Simulation summary

Q: What does r²SCAN+rVV10 give for Y3In3HfTe8 (#166)?
A: The unit cell volume (hexagonal axes, 45 atoms) is 1532 Å³ and the volume per atom is 34.05 Å³.